DFT results

Formula	Space group	Method	Result
6H-perovskite Ru2FeBa3O9	-	r²SCAN+U	Ba RMS displacement per axis at 298 K 0.080 angstrom; Fe RMS displacement per axis at 298 K 0.068 angstrom; Ru RMS displacement per axis at 298 K 0.057 angstrom; O RMS displacement per axis at 298 K 0.083 angstrom
TcO2	P21/c	DFT (r2SCAN)	Tc RMS displacement per axis at 298 K 0.051 angstrom; O RMS displacement per axis at 298 K 0.070 angstrom
La2OS2	P21/c	DFT (r2SCAN)	La RMS displacement per axis at 298 K 0.080 angstrom; O RMS displacement per axis at 298 K 0.089 angstrom; S RMS displacement per axis at 298 K 0.094 angstrom
GaBiCa2O6	#14	DFT (r2SCAN)	Ca RMS displacement per axis at 298 K 0.083 angstrom; Bi RMS displacement per axis at 298 K 0.056 angstrom; Ga RMS displacement per axis at 298 K 0.064 angstrom; O RMS displacement per axis at 298 K 0.084 angstrom
Hf3BN2	Immm	DFT (r2SCAN)	Hf RMS displacement per axis at 298 K 0.051 angstrom; B RMS displacement per axis at 298 K 0.058 angstrom; N RMS displacement per axis at 298 K 0.061 angstrom
alpha-CuAgPO4	-	DFT (r2SCAN)	Ag RMS displacement per axis at 298 K 0.125 angstrom; Cu RMS displacement per axis at 298 K 0.104 angstrom; P RMS displacement per axis at 298 K 0.079 angstrom; O RMS displacement per axis at 298 K 0.107 angstrom
BiCrTeO6	P-31c	r²SCAN+U	Bi RMS displacement per axis at 298 K 0.076 angstrom; Cr RMS displacement per axis at 298 K 0.062 angstrom; Te RMS displacement per axis at 298 K 0.057 angstrom; O RMS displacement per axis at 298 K 0.082 angstrom
CdCu2SiSe4	#121	DFT (r2SCAN)	Cu RMS displacement per axis at 298 K 0.137 angstrom; Cd RMS displacement per axis at 298 K 0.130 angstrom; Si RMS displacement per axis at 298 K 0.092 angstrom; Se RMS displacement per axis at 298 K 0.102 angstrom
Cs3PO4	Pnma	DFT (r2SCAN)	Cs RMS displacement per axis at 298 K 0.146 angstrom; P RMS displacement per axis at 298 K 0.111 angstrom; O RMS displacement per axis at 298 K 0.157 angstrom
HfS3	P21/m	r²SCAN+rVV10	Hf RMS displacement per axis at 298 K 0.077 angstrom; S RMS displacement per axis at 298 K 0.094 angstrom
Sc2Pr2BaO7	#136	DFT (r2SCAN)	Ba RMS displacement per axis at 298 K 0.084 angstrom; Pr RMS displacement per axis at 298 K 0.066 angstrom; Sc RMS displacement per axis at 298 K 0.063 angstrom; O RMS displacement per axis at 298 K 0.086 angstrom
FeHfGe	#189	DFT (r2SCAN)	Hf RMS displacement per axis at 298 K 0.064 angstrom; Fe RMS displacement per axis at 298 K 0.072 angstrom; Ge RMS displacement per axis at 298 K 0.067 angstrom
CuCoCrO4	P4122	r²SCAN+U	Cu RMS displacement per axis at 298 K 0.098 angstrom; Co RMS displacement per axis at 298 K 0.053 angstrom; Cr RMS displacement per axis at 298 K 0.058 angstrom; O RMS displacement per axis at 298 K 0.066 angstrom
GaCoDy3Se7	#173	DFT (r2SCAN)	Dy RMS displacement per axis at 298 K 0.100 angstrom; Co RMS displacement per axis at 298 K 0.109 angstrom; Ga RMS displacement per axis at 298 K 0.094 angstrom; Se RMS displacement per axis at 298 K 0.095 angstrom
TiMnSr2O6	#123	r²SCAN+U	Sr RMS displacement per axis at 298 K 0.074 angstrom; Mn RMS displacement per axis at 298 K 0.051 angstrom; Ti RMS displacement per axis at 298 K 0.057 angstrom; O RMS displacement per axis at 298 K 0.084 angstrom
Ag2GeS3	#36	DFT (r2SCAN)	Ag RMS displacement per axis at 298 K 0.208 angstrom; Ge RMS displacement per axis at 298 K 0.111 angstrom; S RMS displacement per axis at 298 K 0.143 angstrom